With r2SCAN+rVV10, we obtain for Rh₄Si₅Se₃ in P1, no. 1 a volume of the conventional unit cell of 199.1 Å³, a number of formula units Z of 1 and a volume per atom of 16.59 Å³. With PBE, we obtain for Hf2Zr5N7 in C2/m a conventional cell volume (Z = 2) of 338.4 Å³.